Calculated properties

YHSe in P-6m2, No. 187
functional: r²SCAN
clamped-ion dielectric permittivity ε(∞): 7.81
ε_ion: 5.99
n: 2.80
birefringence Δn: 0.008
sub-bandgap reflectance: 0.224
electronic polarizability volume: 8.29 Å³ per formula unit

Ba4InIr3O12 in C2/m, No. 12
functional: HSE06
clamped-ion dielectric permittivity ε(∞): 6.17
n: 2.48
birefringence Δn: 0.865
sub-bandgap reflectance: 0.182
electronic polarizability volume: 43.1 Å³ per formula unit

Ba3Ca3As4P2 in P-62m, No. 189
functional: HSE06
clamped-ion dielectric permittivity ε(∞): 7.08
n: 2.66
birefringence Δn: 0.478
sub-bandgap reflectance: 0.206
electronic polarizability volume: 58.0 Å³ per formula unit

TiSn7O16 in Immm
functional: r²SCANh
clamped-ion dielectric permittivity ε(∞): 4.13
frequency of the softest optical mode at the Brillouin-zone center: 102 cm^-1
maximum zone-center phonon frequency with LO-TO splitting: 789 cm^-1